Calculated properties

cubic CuIrZrHf [F-43m] by r2SCAN meta-GGA => number of electrons in occupied 5d states per Hf atom 3.0, hafnium 5d band centre (filled states only, Fermi level at zero) -2.95 eV, number of electrons in occupied 4d states per Zr atom 3.1, zirconium 4d band centre (filled states only, Fermi level at zero) -2.83 eV, number of electrons in occupied 5d states per Ir atom 7.9, iridium 5d band centre (filled states only, Fermi level at zero) -3.59 eV